{"formula": "Sc4Si3", "sg": "P-31m, No. 162", "xc": "DFT (r2SCAN)", "total spin moment [μB per formula unit]": 0.00}
{"formula": "SrMoF6", "sg": "C2", "xc": "hybrid DFT (HSE06)", "remark": "another spin order may be lower", "total spin moment per formula unit [μB]": 2.0}
{"formula": "CsO2", "sg": "Immm, No. 71", "xc": "HSE06+D3", "remark": "the magnetic order is undecided", "total magnetic moment [μB/formula unit]": 1.00}
{"formula": "Al4InN5", "sg": "P2_1, No. 4", "xc": "hybrid DFT (HSE06)", "total spin moment [μB/formula unit]": 0.00}